| Formula | Space group | Method | Formation energy [eV/atom] |
|---|---|---|---|
| MnCs2Po2 | Ibam, orthorhombic | r2SCAN+rVV10 | -0.92 |
| CdZn3S3Te | Cm | DFT (r2SCAN) | -0.76 |
| MgMnCu4Zn2 | P4/mmm | DFT (r2SCAN) | -0.08 |
| Zn3Ag2Eu | P6/mmm, hexagonal | DFT (r2SCAN) | -0.24 |
| NiErB4 | Pbam, orthorhombic | DFT (r2SCAN) | -0.61 |
| GaMnCoSe4 | P4_122, tetragonal | DFT (r2SCAN) | -0.58 |
| TaFeSr2O6 | P2_1/c, monoclinic | DFT (r2SCAN) | -2.95 |
| V2MoRu | P4/mmm | vdW-DF2 | -0.25 |
| TaMgO3 | Pbcn, orthorhombic | DFT (r2SCAN) | -2.95 |
| LiAcO4Te | P2_1/m, monoclinic | DFT (r2SCAN) | -2.31 |
| Zn2PtMn | I4/mmm, tetragonal | DFT (r2SCAN) | -0.50 |
| Zn9Hf2Y | R-3m, rhombohedral | DFT (r2SCAN) | -0.32 |
| AlNiY | Pbcm, orthorhombic | DFT (r2SCAN) | -0.58 |
| Fe2Pt | Fm-3m, cubic | DFT (LDA) | 0.56 |
| PtScSi | Pnma, orthorhombic | DFT (r2SCAN) | -1.27 |
| MnVGe | Pnma, orthorhombic | DFT (r2SCAN) | -0.27 |
| PuBa2RbBr8 | Pmmm, orthorhombic | r2SCAN+rVV10 | -2.21 |
| ZnCoMg4 | I4/mcm, tetragonal | DFT (r2SCAN) | 0.07 |
| EuCs3P2S8 | P2_1, monoclinic | r2SCAN+rVV10 | -1.23 |
| MoMg2N3 | Cmcm, orthorhombic | DFT (r2SCAN) | -0.89 |
| Ni2Pd13 | P-1 | DFT (r2SCAN) | 0.00 |
| Cd2BeBr6 | C2/c | r2SCAN+rVV10 | -1.01 |
| Cu5NiIr2 | C2/m, monoclinic | DFT (PBEsol) | 0.15 |
| Y3NaN3 | P4/mmm, tetragonal | DFT (r2SCAN) | -1.49 |